First-principles data

With r²SCAN, we obtain for discandium carbide in P63/mmc a number of interstitial electrons per formula unit of 0.03.
With r²SCAN+rVV10, we obtain for C8H12B2N4O5 in P21212 an average Bader charge of C of 0.41 e, an average Bader charge of H of 0.37 e, an average Bader charge of B of 2.32 e, an average Bader charge of O of -1.42 e and an average Bader charge of N of -1.32 e.
With r²SCAN, we obtain for Pt5Rh4Mn4 in I4/m a V/N of 14.4 Å³/atom.
Calculations on conduction electrons in beta-barium tetraborate with HSE06 + SOC yield a Seebeck coefficient at 900 K and a carrier concentration of 1e+18 cm⁻³ of -740 μV K⁻¹, a Seebeck coefficient at 900 K and a carrier concentration of 1e+19 cm⁻³ of -542 μV K⁻¹, a Seebeck coefficient at 900 K and a carrier concentration of 1e+20 cm⁻³ of -344 μV K⁻¹ and a Seebeck coefficient at 900 K and a carrier concentration of 1e+21 cm⁻³ of -153 μV K⁻¹.
With HSE06, we obtain for NiCuScY in F-43m a computed band gap Eg of 0.00 eV.
With r²SCAN+rVV10, we obtain for La6SbP2Te3 in C2/m a resistivity × MFP, worst axis of 50.5 ×10⁻¹⁶ Ω m².
Calculations on MgZrZn17 in R3m with r²SCAN yield a λ_dip (reflectance) of 670 nm and a reflectivity at the dip of 63 %.
With r²SCAN+rVV10, we obtain for Pb2Sb2Te5 in P-3m1 an electron affinity (EA) of a single layer of 4.26 eV, a geometric thickness of one layer (without vdW radii) of 14.98 angstrom, a lattice strain on going from bulk to free-standing monolayer of -0.4 %, a bulk layer spacing d of 17.82 angstrom and a closest atomic contact between neighboring layers of 3.84 angstrom.
With r²SCAN+rVV10, we obtain for CoSrSb2 in P21/m a closest Co–Sb contact distance of 2.53 angstrom, a shortest Sb–Sb bond length of 2.92 angstrom and a closest Sr–Co contact distance of 3.34 angstrom.
With r²SCAN, we obtain for SrCa4Pd5 in P4/mmm an optical absorption per unit volume of a small spherical particle in water between 400 and 700 nm of 37 μm²/μm³ and an optical absorption per unit volume of a small spherical particle in water between 700 and 1350 nm of 4.1 μm²/μm³.
Calculations on InAgTeS4 in Imma with HSE06 yield a computed Eg (direct) of 1.49 eV, a computed Eg (with SOC) of 1.16 eV and a computed smallest same-k valence-to-conduction gap with SOC of 1.43 eV.
With r²SCAN+rVV10, we obtain for a bilayer with Sb2Te2Se on top of HfSe2 an interlayer binding energy of 14.64 meV Å⁻², an interlayer distance of 3.517 angstrom and an interface dipole of -0.126 eV.
With r²SCAN, we obtain for HfFeGa in P-62m a crystal density of 10.44 g/cm^3, a cohesive energy of 4.97 eV/atom and a N(EF) of 0.449 per eV per atom.
Calculations on MgTl3K3Br8 in R-3m with r²SCAN+rVV10 yield an electron band mass of 1.00 m_e.
Calculations on Mg5CaP4 in P-3m1 with SevenNet-l3i5+D3(BJ) (machine-learned potential) yield a bulk elastic modulus of 70 GPa.
Calculations on Ce2(CN2)NBr in Cmmm with r²SCAN yield a formation energy of -1.47 eV/atom.